Computed values

At the hybrid DFT (HSE06) level, diffusion of interstitial tungsten in monoclinic hafnium oxide (charge state +2) (remark: The program warned of excitonic_instability at the lowest form or on the highest hop, so an electronic state may not be the lowest; At the highest saddle the closed shell isn't the lowest electronic state; If the spin changes on the way, to 2 unpaired electrons, the barrier in r2SCAN could be as low as 2.65 eV; If the spin changes on the way, to 2 unpaired electrons, the barrier in HSE06 could be as low as 2.78 eV; this method missed its lab check) shows a [1 0 1] migration barrier of 3.30 eV. At the RPA+ on HSE06's orbitals level, Cu migration by the interstitial mechanism in YF3 (orthorhombic, charge +1) (remark: this method missed its lab check) shows a [0 1 0] migration barrier of 0.74 eV. According to RPA+ on HSE06's orbitals, C migration by the interstitial mechanism in AlAs (zinc-blende, charge 0, unpaired electrons: 2) (remark: The search reached its limit of time before it had tried every likely hop, so a lower path is likelier than usual; If the spin changes on the way, to 0 unpaired electrons, the barrier in r2SCAN could be as low as 0.93 eV; If the spin changes on the way, to 0 unpaired electrons, the barrier in HSE06 could be as low as 0.80 eV) has a migration energy barrier for 3D percolation of 1.48 eV. According to DFT (r2SCAN), diffusion of interstitial sulfur in ordered zinc-blende Si₀.₅Ge₀.₅ (charge state 0) (remark: The program warned of excitonic_instability at the lowest form or on the highest hop, so an electronic state may not be the lowest; At the highest saddle the closed shell isn't the lowest electronic state) has a migration energy barrier for 3D percolation of 1.61 eV. At the hybrid DFT (HSE06) level, diffusion of interstitial germanium in monoclinic zirconia (charge state +4) shows a migration barrier in the (1 0 0) plane of 2.69 eV. At the RPA+ on r2SCAN's orbitals level, diffusion of interstitial palladium in indium phosphide (charge state 0) shows a migration energy barrier for 3D percolation of 0.54 eV. At the RPA+ on HSE06's orbitals level, diffusion of interstitial cobalt in gallium phosphide (charge state 0, unpaired electrons: 1) (remark: The search reached its limit of time before it had tried every likely hop, so a lower path is likelier than usual) shows a migration energy barrier for 3D percolation of 0.23 eV. According to CCSD(T) embedded in RPA+, diffusion of interstitial magnesium in hexagonal boron nitride (charge state +2) (remark: this method missed its lab check) has a migration barrier in the (0 0 1) plane of 0.81 eV. At the CCSD(T) embedded in RPA+ level, diffusion of interstitial carbon in zinc oxide (charge state +4) (remark: this method missed its lab check) shows a migration barrier in the (0 0 1) plane of 1.52 eV. At the DFT (r2SCAN) level, diffusion of interstitial zirconium in 3C-silicon carbide (charge state +4) (remark: In r2SCAN a form with the displaced host atom further from the guest, or the host further rearranged, lies up to 0.5 eV below the lowest compact form; this method missed its lab check) shows a migration energy barrier for 3D percolation of 2.89 eV. According to DFT (r2SCAN), diffusion of interstitial boron in wurtzite beryllium oxide (charge state +3) (remark: r2SCAN's barrier changed by +0.32 eV from the smaller supercell to the larger, so it may not be converged in the cell's size) has a migration energy (E_m) for three-dimensional transport of 1.81 eV. At the RPA+ on HSE06's orbitals level, Zn migration by the interstitial mechanism in CdTe (zinc-blende, charge +2) (remark: this method missed its lab check) shows a migration energy barrier for 3D percolation of 0.77 eV. According to RPA+ on HSE06's orbitals, diffusion of the Cl_O-V_O complex in θ-alumina (charge state +3) (remark: r2SCAN's value in the smaller cell, where this and the later corrections are taken, differs from the larger cell's by 0.23 eV; this method missed its lab check) has a [0 1 0] migration barrier of 2.43 eV. According to RPA+ on r2SCAN's orbitals, diffusion of interstitial silver in gallium nitride (charge state +1) (remark: this method missed its lab check) has a migration barrier in the (0 0 1) plane of 0.26 eV. According to r2SCAN on a learned potential's paths, diffusion of interstitial germanium in FeB-type zirconium monogermanide (path: the easiest) has a migration energy of 0.48 eV. According to HSE06 on a learned potential's paths, copper vacancy diffusion in orthorhombic Cu₂MgSiSe₄ (Pmn2₁) (ion charge: 1, path: the easiest) has a migration energy of 0.80 eV. According to DFT (r2SCAN), diffusion of interstitial chlorine in zinc-blende boron arsenide (charge state -1) (remark: this method missed its lab check) has a migration energy barrier for 3D percolation of 1.59 eV. At the RPA+ on r2SCAN's orbitals level, diffusion of interstitial arsenic in magnesium oxide (charge state +3) (remark: this method missed its lab check) shows a migration energy barrier for 3D percolation of 2.01 eV. At the hybrid DFT (HSE06) level, V migration by the interstitial mechanism in LiTaO3 (R3c) (rhombohedral, charge +2, unpaired electrons: 3) shows a migration energy (E_m) for three-dimensional transport of 2.55 eV. According to r2SCAN on a learned potential's paths, oxygen vacancy diffusion in monoclinic Ba₅SrO₆ (C2/m) (ion charge: -2, path: the easiest) has a migration energy of 0.89 eV. At the DFT (r2SCAN) level, diffusion of interstitial ruthenium in zinc selenide (charge state 0, unpaired electrons: 2) (remark: this method missed its lab check) shows a migration energy barrier for 3D percolation of 0.83 eV.